Within r²SCAN, TmAgSn (P6₃mc) is found to have a wavelength (dip in reflectance) of 410 nm and a reflectance (dip in reflectance) of 44 %.
Ca₂VO₄ (I4̄2d) was studied in r²SCAN+U, where its bulk over shear modulus equals 2.46, its longitudinal sound speed equals 6.26 km/s, its transverse sound speed equals 3.22 km/s, its mean sound speed equals 3.60 km/s, its Debye temperature equals 436 K and its minimum lattice thermal conductivity equals 1.2 W/(m K).